{"compound": "tetragonal Ag3Zn", "space_group": "I4/mmm, no. 139", "method": "r2SCAN", "ħω_p (intraband, unscreened) [eV]": 9.20, "lowest of the three principal unscreened plasma energies [eV]": 9.11, "−ε_1/ε_2 at 633 nm": 9.2, "solar energy absorption of an opaque layer [%]": 11, "visible light transmittance of a 10 nm film [%]": 57, "width of the hyperbolic region [eV]": 0.00}
{"compound": "tetragonal Y2Ir3PdGa4", "space_group": "P-4m2, no. 115", "method": "r2SCAN", "ħω_p (intraband, unscreened) [eV]": 4.22, "lowest of the three principal unscreened plasma energies [eV]": 3.26, "lowest plasmon frequency [eV]": 14.38, "−ε_1/ε_2 at 633 nm": 0.06, "solar energy absorption of an opaque layer [%]": 39, "visible light transmittance of a 10 nm film [%]": 25}
{"compound": "BaPd4In2Sn", "space_group": "R-3m", "method": "r2SCAN", "ħω_p (intraband, unscreened) [eV]": 5.08, "lowest of the three principal unscreened plasma energies [eV]": 3.28, "lowest plasmon frequency [eV]": 10.84, "−ε_1/ε_2 at 633 nm": 0.70, "solar energy absorption of an opaque layer [%]": 35, "visible light transmittance of a 10 nm film [%]": 42}
{"compound": "CaSc4Zn5", "space_group": "P4/mmm", "method": "r2SCAN", "ħω_p (intraband, unscreened) [eV]": 3.94, "lowest of the three principal unscreened plasma energies [eV]": 2.71, "lowest plasmon frequency [eV]": 12.86, "solar energy absorption of an opaque layer [%]": 46, "visible light transmittance of a 10 nm film [%]": 31, "width of the hyperbolic region [eV]": 0.00}
{"compound": "Pd3CuGa4", "space_group": "R3", "method": "r2SCAN", "ħω_p (intraband, unscreened) [eV]": 4.94, "lowest of the three principal unscreened plasma energies [eV]": 4.55, "lowest plasmon frequency [eV]": 17.09, "solar energy absorption of an opaque layer [%]": 41, "visible light transmittance of a 10 nm film [%]": 15, "width of the hyperbolic region [eV]": 0.00}
{"compound": "tetragonal La2AgAu3In4", "space_group": "P-4m2, no. 115", "method": "r2SCAN", "ħω_p (intraband, unscreened) [eV]": 4.74, "lowest of the three principal unscreened plasma energies [eV]": 4.29, "lowest plasmon frequency [eV]": 10.56, "−ε_1/ε_2 at 633 nm": 0.42, "solar energy absorption of an opaque layer [%]": 40, "visible light transmittance of a 10 nm film [%]": 34}
{"compound": "tetragonal CrRhAl5", "space_group": "P4/mmm, no. 123", "method": "r2SCAN", "ħω_p (intraband, unscreened) [eV]": 5.02, "lowest of the three principal unscreened plasma energies [eV]": 4.05, "lowest plasmon frequency [eV]": 17.18, "solar energy absorption of an opaque layer [%]": 43, "visible light transmittance of a 10 nm film [%]": 24, "width of the hyperbolic region [eV]": 0.00}
{"compound": "BaMg7Al5", "space_group": "Imm2", "method": "r2SCAN", "ħω_p (intraband, unscreened) [eV]": 4.87, "lowest of the three principal unscreened plasma energies [eV]": 3.91, "lowest plasmon frequency [eV]": 11.80, "−ε_1/ε_2 at 633 nm": 1.0, "solar energy absorption of an opaque layer [%]": 22, "visible light transmittance of a 10 nm film [%]": 17}
{"compound": "Ca2Ni4SnSi", "space_group": "P-3m1", "method": "r2SCAN", "ħω_p (intraband, unscreened) [eV]": 5.27, "lowest of the three principal unscreened plasma energies [eV]": 2.48, "lowest plasmon frequency [eV]": 13.23, "−ε_1/ε_2 at 633 nm": 0.19, "solar energy absorption of an opaque layer [%]": 42, "visible light transmittance of a 10 nm film [%]": 39}
{"compound": "La2Ag2GeSi", "space_group": "P-6m2", "method": "r2SCAN", "ħω_p (intraband, unscreened) [eV]": 1.82, "lowest of the three principal unscreened plasma energies [eV]": 0.94, "lowest plasmon frequency [eV]": 12.69, "solar energy absorption of an opaque layer [%]": 50, "visible light transmittance of a 10 nm film [%]": 33, "width of the hyperbolic region [eV]": 0.00}
{"compound": "orthorhombic MnAl2", "space_group": "Pnma, no. 62", "method": "r2SCAN", "ħω_p (intraband, unscreened) [eV]": 2.52, "lowest of the three principal unscreened plasma energies [eV]": 2.26, "lowest plasmon frequency [eV]": 17.34, "solar energy absorption of an opaque layer [%]": 43, "visible light transmittance of a 10 nm film [%]": 19, "width of the hyperbolic region [eV]": 0.00}
{"compound": "tetragonal CrAg8", "space_group": "I4/mmm, no. 139", "method": "r2SCAN", "ħω_p (intraband, unscreened) [eV]": 6.18, "lowest of the three principal unscreened plasma energies [eV]": 6.10, "−ε_1/ε_2 at 633 nm": 2.2, "solar energy absorption of an opaque layer [%]": 18, "visible light transmittance of a 10 nm film [%]": 41, "width of the hyperbolic region [eV]": 0.00}
{"compound": "cubic PaPdCu4", "space_group": "F-43m, no. 216", "method": "r2SCAN", "ħω_p (intraband, unscreened) [eV]": 3.12, "lowest plasmon frequency [eV]": 10.76, "solar energy absorption of an opaque layer [%]": 49, "visible light transmittance of a 10 nm film [%]": 22, "interband ε_2 averaged over 800–2500 nm": 27}
{"compound": "tetragonal Zr3Cu", "space_group": "P4/mmm, no. 123", "method": "r2SCAN", "ħω_p (intraband, unscreened) [eV]": 3.46, "lowest of the three principal unscreened plasma energies [eV]": 2.92, "lowest plasmon frequency [eV]": 16.18, "−ε_1/ε_2 at 633 nm": 0.42, "solar energy absorption of an opaque layer [%]": 36, "visible light transmittance of a 10 nm film [%]": 23}
{"compound": "tetragonal SrNiRuGa2", "space_group": "I-4m2, no. 119", "method": "r2SCAN", "ħω_p (intraband, unscreened) [eV]": 2.36, "lowest of the three principal unscreened plasma energies [eV]": 1.38, "lowest plasmon frequency [eV]": 13.10, "−ε_1/ε_2 at 633 nm": 0.29, "solar energy absorption of an opaque layer [%]": 44, "visible light transmittance of a 10 nm film [%]": 31}
{"compound": "Heusler YPd2Bi", "method": "r2SCAN", "ħω_p (intraband, unscreened) [eV]": 3.39, "lowest plasmon frequency [eV]": 12.26, "−ε_1/ε_2 at 633 nm": 0.73, "solar energy absorption of an opaque layer [%]": 45, "visible light transmittance of a 10 nm film [%]": 37, "interband ε_2 averaged over 800–2500 nm": 30}
{"compound": "orthorhombic Ag3InSn2", "space_group": "Cmcm, no. 63", "method": "r2SCAN", "ħω_p (intraband, unscreened) [eV]": 6.09, "lowest of the three principal unscreened plasma energies [eV]": 5.90, "lowest plasmon frequency [eV]": 10.92, "−ε_1/ε_2 at 633 nm": 1.1, "solar energy absorption of an opaque layer [%]": 22, "visible light transmittance of a 10 nm film [%]": 20}
{"compound": "PdAu4In2", "space_group": "Cmmm", "method": "r2SCAN", "ħω_p (intraband, unscreened) [eV]": 5.97, "lowest of the three principal unscreened plasma energies [eV]": 5.48, "−ε_1/ε_2 at 633 nm": 0.69, "solar energy absorption of an opaque layer [%]": 29, "visible light transmittance of a 10 nm film [%]": 28, "width of the hyperbolic region [eV]": 0.00}
{"compound": "Y6Mg5Zn", "space_group": "Cmmm", "method": "r2SCAN", "ħω_p (intraband, unscreened) [eV]": 3.06, "lowest of the three principal unscreened plasma energies [eV]": 3.00, "lowest plasmon frequency [eV]": 11.65, "−ε_1/ε_2 at 633 nm": 0.14, "solar energy absorption of an opaque layer [%]": 45, "visible light transmittance of a 10 nm film [%]": 29}
{"compound": "tetragonal Ag2Au8Sb", "space_group": "P4/mmm, no. 123", "method": "r2SCAN", "ħω_p (intraband, unscreened) [eV]": 6.34, "lowest of the three principal unscreened plasma energies [eV]": 6.17, "−ε_1/ε_2 at 633 nm": 1.2, "solar energy absorption of an opaque layer [%]": 22, "visible light transmittance of a 10 nm film [%]": 35, "width of the hyperbolic region [eV]": 0.00}
{"compound": "monoclinic Y2Sc3S6", "space_group": "C2/m, no. 12", "method": "r2SCAN", "ħω_p (intraband, unscreened) [eV]": 4.25, "lowest of the three principal unscreened plasma energies [eV]": 3.84, "lowest plasmon frequency [eV]": 2.07, "optical transparency window width ΔE above the plasmon [eV]": 0.00, "−ε_1/ε_2 at 633 nm": 0.21, "solar energy absorption of an opaque layer [%]": 54}
{"compound": "tetragonal Mg2Ga3", "space_group": "P4/mbm, no. 127", "method": "r2SCAN", "ħω_p (intraband, unscreened) [eV]": 7.68, "lowest of the three principal unscreened plasma energies [eV]": 7.43, "lowest plasmon frequency [eV]": 13.35, "−ε_1/ε_2 at 633 nm": 0.49, "solar energy absorption of an opaque layer [%]": 22, "visible light transmittance of a 10 nm film [%]": 10}
{"compound": "Ba2InAl", "space_group": "Imm2", "method": "r2SCAN", "ħω_p (intraband, unscreened) [eV]": 3.18, "lowest of the three principal unscreened plasma energies [eV]": 2.25, "lowest plasmon frequency [eV]": 9.45, "solar energy absorption of an opaque layer [%]": 52, "visible light transmittance of a 10 nm film [%]": 31, "width of the hyperbolic region [eV]": 0.00}
{"compound": "tetragonal praseodymium arsenide", "space_group": "P4/mmm, no. 123", "method": "r²SCAN+rVV10", "ħω_p (intraband, unscreened) [eV]": 3.84, "lowest of the three principal unscreened plasma energies [eV]": 2.61, "lowest plasmon frequency [eV]": 10.62, "solar energy absorption of an opaque layer [%]": 50, "visible light transmittance of a 10 nm film [%]": 28, "width of the hyperbolic region [eV]": 0.33}
{"compound": "NbW8", "space_group": "I4/mmm", "method": "r2SCAN", "ħω_p (intraband, unscreened) [eV]": 6.74, "lowest of the three principal unscreened plasma energies [eV]": 6.62, "solar energy absorption of an opaque layer [%]": 38, "visible light transmittance of a 10 nm film [%]": 19, "width of the hyperbolic region [eV]": 0.00, "interband ε_2 averaged over 800–2500 nm": 27}
{"compound": "CuAuO2", "space_group": "I4122", "method": "r2SCAN", "ħω_p (intraband, unscreened) [eV]": 2.20, "lowest of the three principal unscreened plasma energies [eV]": 2.11, "lowest plasmon frequency [eV]": 1.72, "optical transparency window width ΔE above the plasmon [eV]": 0.00, "solar energy absorption of an opaque layer [%]": 69, "visible light transmittance of a 10 nm film [%]": 68}
{"compound": "orthorhombic La4SbP2O", "space_group": "Cmcm, no. 63", "method": "r²SCAN+rVV10", "ħω_p (intraband, unscreened) [eV]": 2.08, "lowest of the three principal unscreened plasma energies [eV]": 0.91, "lowest plasmon frequency [eV]": 12.27, "solar energy absorption of an opaque layer [%]": 68, "visible light transmittance of a 10 nm film [%]": 47, "width of the hyperbolic region [eV]": 0.00}
{"compound": "tetragonal VRuRhGe", "space_group": "I-4m2, no. 119", "method": "r2SCAN", "ħω_p (intraband, unscreened) [eV]": 3.50, "lowest of the three principal unscreened plasma energies [eV]": 2.23, "lowest plasmon frequency [eV]": 22.45, "solar energy absorption of an opaque layer [%]": 42, "visible light transmittance of a 10 nm film [%]": 11, "width of the hyperbolic region [eV]": 0.00}
{"compound": "monoclinic Pt6Ag5", "space_group": "C2/m, no. 12", "method": "r2SCAN", "ħω_p (intraband, unscreened) [eV]": 4.44, "lowest of the three principal unscreened plasma energies [eV]": 3.11, "lowest plasmon frequency [eV]": 23.06, "−ε_1/ε_2 at 633 nm": 0.65, "solar energy absorption of an opaque layer [%]": 30, "visible light transmittance of a 10 nm film [%]": 24}
{"compound": "monoclinic Ba2Pd2Ga3", "space_group": "C2/m, no. 12", "method": "r2SCAN", "ħω_p (intraband, unscreened) [eV]": 3.56, "lowest of the three principal unscreened plasma energies [eV]": 2.99, "lowest plasmon frequency [eV]": 10.64, "−ε_1/ε_2 at 633 nm": 0.04, "solar energy absorption of an opaque layer [%]": 44, "visible light transmittance of a 10 nm film [%]": 30}
{"compound": "tetragonal PtSn5Se4", "space_group": "I4/mmm, no. 139", "method": "r²SCAN+rVV10", "ħω_p (intraband, unscreened) [eV]": 3.82, "lowest of the three principal unscreened plasma energies [eV]": 2.24, "lowest plasmon frequency [eV]": 15.88, "−ε_1/ε_2 at 633 nm": 0.06, "solar energy absorption of an opaque layer [%]": 39, "visible light transmittance of a 10 nm film [%]": 16}
{"compound": "CsC8", "space_group": "P6222", "method": "r2SCAN", "ħω_p (intraband, unscreened) [eV]": 3.83, "lowest of the three principal unscreened plasma energies [eV]": 0.69, "lowest plasmon frequency [eV]": 2.39, "optical transparency window width ΔE above the plasmon [eV]": 0.66, "−ε_1/ε_2 at 633 nm": 1.6, "solar energy absorption of an opaque layer [%]": 53, "measured": "CsC8 (phase not stated): plasma energy = 2 eV (single crystal, along c, approximate, effective Drude value, E parallel to c, polarized optical reflectance)"}